## Sc2Pd4GaSi in Amm2, orthorhombic
r²SCAN results
reflectivity for light of wavelength 450 nm: 45 %
reflectivity for light of wavelength 550 nm: 49 %
reflectivity for light of wavelength 633 nm: 51 %
reflectivity for light of wavelength 650 nm: 52 %

## Sr2CaAuN in P4/mmm, tetragonal
r2SCAN+rVV10 results
reflectivity for light of wavelength 450 nm: 26 %
reflectivity for light of wavelength 550 nm: 17 %
reflectivity for light of wavelength 633 nm: 21 %
reflectivity for light of wavelength 650 nm: 21 %

## Pt2CoAl in I4/mmm, tetragonal
r²SCAN results
reflectivity for light of wavelength 450 nm: 54 %
reflectivity for light of wavelength 550 nm: 56 %
reflectivity for light of wavelength 633 nm: 56 %
reflectivity for light of wavelength 650 nm: 55 %

## Zr4NiZn in I422, tetragonal
r²SCAN results
reflectivity for light of wavelength 450 nm: 55 %
reflectivity for light of wavelength 550 nm: 56 %
reflectivity for light of wavelength 633 nm: 61 %
reflectivity for light of wavelength 650 nm: 63 %

## TaWMo in I4mm, tetragonal
r²SCAN results
reflectivity for light of wavelength 450 nm: 54 %
reflectivity for light of wavelength 550 nm: 53 %
reflectivity for light of wavelength 633 nm: 57 %
reflectivity for light of wavelength 650 nm: 57 %

## Mg8Pd2In in C2/m
r²SCAN results
reflectivity for light of wavelength 450 nm: 83 %
reflectivity for light of wavelength 550 nm: 84 %
reflectivity for light of wavelength 633 nm: 83 %
reflectivity for light of wavelength 650 nm: 83 %

## Au2InSb in Amm2, orthorhombic
r²SCAN results
reflectivity for light of wavelength 450 nm: 73 %
reflectivity for light of wavelength 550 nm: 76 %
reflectivity for light of wavelength 633 nm: 80 %
reflectivity for light of wavelength 650 nm: 80 %

## Ca2Ni3 in Cmce
r²SCAN results
reflectivity for light of wavelength 450 nm: 54 %
reflectivity for light of wavelength 550 nm: 54 %
reflectivity for light of wavelength 633 nm: 56 %
reflectivity for light of wavelength 650 nm: 56 %

## Cu3Pt3Te8 in R-3m
r2SCAN+rVV10 results
reflectivity for light of wavelength 450 nm: 47 %
reflectivity for light of wavelength 550 nm: 50 %
reflectivity for light of wavelength 633 nm: 49 %
reflectivity for light of wavelength 650 nm: 50 %

## Y2PdAg6 in C2/m, monoclinic
r²SCAN results
reflectivity for light of wavelength 450 nm: 48 %
reflectivity for light of wavelength 550 nm: 51 %
reflectivity for light of wavelength 633 nm: 57 %
reflectivity for light of wavelength 650 nm: 58 %

## Sr2AuGe2Si in Fmmm, orthorhombic
r²SCAN results
reflectivity for light of wavelength 450 nm: 45 %
reflectivity for light of wavelength 550 nm: 44 %
reflectivity for light of wavelength 633 nm: 40 %
reflectivity for light of wavelength 650 nm: 39 %

## SrCu6Ga4 in P-6m2
r²SCAN results
reflectivity for light of wavelength 450 nm: 54 %
reflectivity for light of wavelength 550 nm: 67 %
reflectivity for light of wavelength 633 nm: 73 %
reflectivity for light of wavelength 650 nm: 73 %

## Pd2TaGa in P4/mmm, tetragonal
r²SCAN results
reflectivity for light of wavelength 450 nm: 41 %
reflectivity for light of wavelength 550 nm: 50 %
reflectivity for light of wavelength 633 nm: 57 %
reflectivity for light of wavelength 650 nm: 58 %

## Ca2MgRh3 in P63/mmc
r²SCAN results
reflectivity for light of wavelength 450 nm: 53 %
reflectivity for light of wavelength 550 nm: 61 %
reflectivity for light of wavelength 633 nm: 62 %
reflectivity for light of wavelength 650 nm: 62 %

## YMgNiZn in F-43m
r²SCAN results
reflectivity for light of wavelength 450 nm: 33 %
reflectivity for light of wavelength 550 nm: 49 %
reflectivity for light of wavelength 633 nm: 61 %
reflectivity for light of wavelength 650 nm: 61 %

## Ta4IrC2 in Cmcm, orthorhombic
r²SCAN results
reflectivity for light of wavelength 450 nm: 48 %
reflectivity for light of wavelength 550 nm: 53 %
reflectivity for light of wavelength 633 nm: 54 %
reflectivity for light of wavelength 650 nm: 55 %

## Pd8Cu2Te in C2/m, monoclinic
r²SCAN results
reflectivity for light of wavelength 450 nm: 58 %
reflectivity for light of wavelength 550 nm: 62 %
reflectivity for light of wavelength 633 nm: 64 %
reflectivity for light of wavelength 650 nm: 64 %

## MgCoRu2C in P4/mmm, tetragonal
r²SCAN results
reflectivity for light of wavelength 450 nm: 53 %
reflectivity for light of wavelength 550 nm: 53 %
reflectivity for light of wavelength 633 nm: 51 %
reflectivity for light of wavelength 650 nm: 51 %

## Y3Pd2Zn3 in P-62m, hexagonal
r²SCAN results
reflectivity for light of wavelength 450 nm: 51 %
reflectivity for light of wavelength 550 nm: 51 %
reflectivity for light of wavelength 633 nm: 60 %
reflectivity for light of wavelength 650 nm: 62 %

## Y2RhPtSi4 in Amm2
r²SCAN results
reflectivity for light of wavelength 450 nm: 44 %
reflectivity for light of wavelength 550 nm: 50 %
reflectivity for light of wavelength 633 nm: 51 %
reflectivity for light of wavelength 650 nm: 52 %

## AgSe3 in I4/mmm, tetragonal
r²SCAN results
reflectivity for light of wavelength 450 nm: 88 %
reflectivity for light of wavelength 550 nm: 92 %
reflectivity for light of wavelength 633 nm: 93 %
reflectivity for light of wavelength 650 nm: 93 %

## MgNiAl in Imma, orthorhombic
r²SCAN results
reflectivity for light of wavelength 450 nm: 52 %
reflectivity for light of wavelength 550 nm: 54 %
reflectivity for light of wavelength 633 nm: 59 %
reflectivity for light of wavelength 650 nm: 60 %

## CaHfCu4Al2 in P-6m2, hexagonal
r²SCAN results
reflectivity for light of wavelength 450 nm: 48 %
reflectivity for light of wavelength 550 nm: 48 %
reflectivity for light of wavelength 633 nm: 50 %
reflectivity for light of wavelength 650 nm: 50 %

## ordered Hf0.5Ti0.5Fe in Fm-3m, cubic
r²SCAN results
reflectivity for light of wavelength 450 nm: 57 %
reflectivity for light of wavelength 550 nm: 56 %
reflectivity for light of wavelength 633 nm: 56 %
reflectivity for light of wavelength 650 nm: 55 %